Computed values

Compound, Space group, Method, Bulk modulus [GPa]
K₂NiO₃, C2/c, DFT-r2SCAN, 60
In₄AlP₂Sb₃, R3m, PET-OMAD-S (machine-learned potential), 50